HBr (hydrogen bromide) (P6₃/mmc) | r2SCAN+D3(BJ) | total energy with respect to the Cmc21 structure: 446.8 meV per atom